Compound; Symmetry; Case; Theory; Remark; Result
ScAlSe3; Pnma, no. 62; at 300 kelvin; r²SCAN+rVV10; -; "a-axis lattice thermal conductivity 4.1 W m-1 K-1; lattice contribution to the b-axis thermal conductivity 14 W m-1 K-1; lattice thermal conductivity κ_l in the c direction 4.2 W m-1 K-1"
CoPdSi; P4/nmm, no. 129; -; PBEsol; without LO-TO splitting; highest Γ-point phonon frequency 427 cm⁻¹